Calculated properties

According to r²SCAN, the (100) face of Ge2TaTi2 (space group P4/mbm, #127) (6.8-Å-thick slab) has a mean NN distance of 2.599 Å, a height difference between the highest and lowest nuclei in the film of 5.428 Å and a smallest interatomic separation of 2.577 Å.
At the r²SCAN level, wurtzite-kesterite Cu2S4SiZn (+2.4% biaxial (100) strain at constant perpendicular cell length) shows a mean NN distance of 2.227 Å, a shortest Cu nearest-neighbour distance of 2.315 Å and a first-shell Cu bond distance (max.) of 2.391 Å.
According to GGA-PBEsol, NiO6Sr2Te (space group Immm, #71) (spiral magnetic structure, 120° turn angle) has a mean NN distance of 2.111 Å.
According to HSE06+D3, Ga3SSe2 (space group P3m1, #156) (+1.5% biaxial (0001) strain at constant perpendicular cell length) has a mean NN distance of 2.430 Å, a shortest Ga nearest-neighbour distance of 2.382 Å and a first-shell Ga bond distance (max.) of 2.459 Å.
According to r²SCAN, CaO9Sn3Sr2 (space group Pm, #6) (at the lattice parameters of Sr2CaTi3O9) has a mean NN distance of 2.065 Å and a ⟨d⟩ from the Sn site to its 6 NNs of 2.002 Å.
At the r²SCAN level, KInO2 (space group P63/mmc) (on the lattice of KRhO2) shows a mean NN distance of 2.252 Å and a ⟨d⟩ from the In site to its 6 NNs of 2.159 Å.
At the r²SCAN level, Sr2TaNO3 (space group Cmcm) (-3.6% biaxial strain in the (010) plane, other dimensions held) shows a mean NN distance of 2.082 Å, a shortest Sr nearest-neighbour distance of 2.333 Å and a first-shell Sr bond distance (max.) of 2.767 Å.
At the HSE level, CaGe4O4 (space group I41/amd, #141) (remark: doubtful: two programs disagree under PBEsol) shows a mean NN distance of 1.823 Å, a unit-cell edge length a of 7.409 Å, a c-axis lattice parameter of 15.32 Å and a mean radius of the first coordination shell around the germanium site of 1.810 Å.
According to r²SCAN, Rb2InLuS4 (space group P2/m) (on the lattice of Rb2InScS4) has a mean NN distance of 2.807 Å and a ⟨d⟩ from the Lu site to its 6 NNs of 2.686 Å.
At the r²SCAN level, CoNi9Pt2 (space group P4/mmm, #123) (uniaxial [100] strain of +1.6%, laterally clamped) shows a mean NN distance of 2.503 Å, a shortest Pt nearest-neighbour distance of 2.560 Å and a first-shell Pt bond distance (max.) of 2.592 Å.
According to r²SCAN, the (101) face of Au4Cu (space group I4/mmm, #139) (11.3-Å-thick slab) has a mean NN distance of 2.712 Å, a height difference between the highest and lowest nuclei in the film of 10.68 Å and a smallest interatomic separation of 2.595 Å.
According to GGA-PBEsol, Br2CdH4O2 (space group C2/m, #12) (at the lattice parameters of MgH4O2Br2) has a mean NN distance of 1.378 Å and a ⟨d⟩ from the Cd site to its 2 NNs of 2.195 Å.
At the r²SCAN level, Pd2Pt2Ni3 (space group Cmmm) (on the lattice of Co2Pt2Ni3) shows a mean NN distance of 2.331 Å and a ⟨d⟩ from the Pd site to its 11 NNs of 2.644 Å.
According to r²SCAN, the (10-10) face of Al3La3Si2Zn (space group P-62m, #189) (6.2-Å-thick slab) has a mean NN distance of 2.777 Å, a height difference between the highest and lowest nuclei in the film of 5.240 Å and a smallest interatomic separation of 2.587 Å.
According to r²SCAN, Ca2Rh3Sb (space group R-3m, #166) (at the lattice parameters of Ca2Rh3As) has a mean NN distance of 2.679 Å and a ⟨d⟩ from the Sb site to its 6 NNs of 2.548 Å.
According to r²SCAN, the (100) face of MoSi2Ta2 (space group P4/mbm, #127) (13.1-Å-thick slab) has a mean NN distance of 2.505 Å, a height difference between the highest and lowest nuclei in the film of 11.79 Å and a smallest interatomic separation of 2.407 Å.
At the r²SCAN level, the (10-10) face of PoZr (space group P63/mmc, #194) (6.5-Å-thick slab) shows a mean NN distance of 3.033 Å, a height difference between the highest and lowest nuclei in the film of 5.601 Å and a smallest interatomic separation of 3.029 Å.
At the r²SCAN level, the (100) surface of Co2PdNi (space group I-4m2) (3.6 Å film) shows a mean NN distance of 2.406 Å, a height difference between the highest and lowest nuclei in the film of 2.459 Å and a smallest interatomic separation of 2.349 Å.
According to GGA-PBEsol, a (100) film of Sr6MgAg (about 9 Å thick ({110} on the underlying tetragonal axes), with Zn for the outermost Mg) has a mean NN distance of 3.493 Å, a distance between the outermost atomic planes of 5.867 Å and a shortest interatomic distance between a substituted site and the remainder of the film of 3.195 Å.
According to HSE, AsBiO6Sr (space group P312, #149) (+2.4% biaxial (0001) strain at constant perpendicular cell length) has a mean NN distance of 1.973 Å, a shortest Sr nearest-neighbour distance of 2.608 Å and a first-shell Sr bond distance (max.) of 2.608 Å.
According to HSE, Ba3Ge2O6Sr (space group P-3m1, #164) (at the lattice parameters of Ba3SrSn2O6) has a mean NN distance of 2.168 Å and a ⟨d⟩ from the Ge site to its 3 NNs of 1.860 Å.
At the r²SCAN level, the (110) surface of MgZr3Ti2 (space group P4/mmm) (8.5 Å film) shows a mean NN distance of 2.894 Å, a height difference between the highest and lowest nuclei in the film of 6.500 Å and a smallest interatomic separation of 2.833 Å.
At the HSE level, BeF2 (space group I-42d, #122) (remark: doubtful: two programs disagree under PBEsol) shows a mean NN distance of 1.547 Å and a mean F–neighbor distance (2 nearest neighbors) of 1.547 Å.
At the HSE level, the (100) face of HgSSe2Zn2 (space group I-4m2, #119) (6.0-Å-thick slab) shows a mean NN distance of 2.416 Å, a height difference between the highest and lowest nuclei in the film of 4.580 Å and a smallest interatomic separation of 2.313 Å.
According to r²SCAN, the (101) surface of Nb4VGa3 (space group I4/mcm) (11.1 Å film) has a mean NN distance of 2.607 Å, a height difference between the highest and lowest nuclei in the film of 9.932 Å and a smallest interatomic separation of 2.326 Å.
At the r2SCAN+D3(BJ) level, TaTe6Zr2 (space group C2/m, #12) ([100]–[010] shear strain: +4.5%) shows a mean NN distance of 2.837 Å, a shortest Zr nearest-neighbour distance of 2.865 Å and a first-shell Zr bond distance (max.) of 2.899 Å.
At the r²SCAN level, AlIr2Mo (space group P4/mmm, #123) (at the lattice parameters of MoNi2Al) shows a mean NN distance of 2.509 Å and a ⟨d⟩ from the Ir site to its 12 NNs of 2.595 Å.
According to GGA-PBEsol, Ag2FeNi (space group P4mm, #99) (at the lattice parameters of FeNiCu2) has a mean NN distance of 2.389 Å and a ⟨d⟩ from the Ag site to its 12 NNs of 2.571 Å.
At the r²SCAN level, the (10-10) surface of Y6GaAs2 (space group P-62m) (13.6 Å film) shows a mean NN distance of 2.948 Å, a height difference between the highest and lowest nuclei in the film of 11.88 Å and a smallest interatomic separation of 2.838 Å.
According to HSE, the (10-10) face of Cd6S2Se3Te (space group P31m, #157) (6.4-Å-thick slab) has a mean NN distance of 2.543 Å, a height difference between the highest and lowest nuclei in the film of 4.733 Å and a smallest interatomic separation of 2.452 Å.
At the HSE level, the (11-20) face of Al3As2InSb2 (space group R3m, #160) (4.3-Å-thick slab) shows a mean NN distance of 2.509 Å, a height difference between the highest and lowest nuclei in the film of 2.849 Å and a smallest interatomic separation of 2.397 Å.
At the r²SCAN level, MoNb11 (space group Immm, #71) (at the lattice parameters of V11Mo) shows a mean NN distance of 2.585 Å and a mean radius of the first coordination shell around the niobium site of 2.680 Å.